## TcAsP₃ in P1̄, triclinic
HSE results
calculated lowest direct bandgap: 1.09 eV